Calculated properties

formula; symmetry; system; functional; surface IP [eV]
Cu2InGaTe2Se2(110); C2; outermost layer Cu, subsurface Se, from the bulk band edges; r2SCAN+rVV10; 4.95